Computed values

Task: estimate the PET-MAD-S 1.6 (machine-learned potential) result for Ga5AlP6 (P3m1).
Answer: volume of the unit cell (Z = 1) 243.2 Å³

Q: What does DFT-r2SCAN give for NiPdGa (No. 12)?
A: The unit cell volume (12 atoms) is 157.3 Å³.

Task: estimate the DFT-PBEsol result for ZrNiSi2 (No. 129).
Answer: volume of the unit cell (Z = 2) 118.8 Å³

Q: What does PET-OMAD-S (machine-learned potential) give for LuYO3 (P63/mmc)?
A: The unit cell volume (Z = 2) is 148.4 Å³.

Task: estimate the DFT-r2SCAN result for lithium borocarbide (No. 216).
Answer: unit cell volume 75.24 Å³ and number of atoms in the cell 12

Task: estimate the DFT-PBEsol result for NiCu3Al3 (Cm).
Answer: unit cell volume (14 atoms) 173.2 Å³ and volume per atom 12.37 Å³

Task: estimate the DFT-r2SCAN result for Ti7Si3N9 (P3m1).
Answer: volume of the conventional unit cell 198.9 Å³ and number of atoms in the cell 19

Q: What does DFT-PBE give for A15 trivanadium silicide?
A: The conventional cell volume is 104.0 Å³, the number of atoms in the cell is 8 and the volume per atom is 13.00 Å³.

Task: estimate the DFT-r2SCAN result for Zr5W (No. 12).
Answer: cell volume 262.6 Å³, number of atoms in the cell 12 and volume per atom 21.88 Å³

Q: What does r2SCAN+rVV10 give for TiTa2Se4S2 (No. 156)?
A: The unit cell volume is 198.0 Å³ and the number of atoms in the cell is 9.

Q: What does r2SCAN+U give for NiFe2F6 (No. 12)?
A: The cell volume (Z = 2) is 222.8 Å³.

Q: What does DFT-PBE give for Ga5AlAs6 (No. 156)?
A: The unit cell volume is 284.7 Å³ and the number of formula units Z is 1.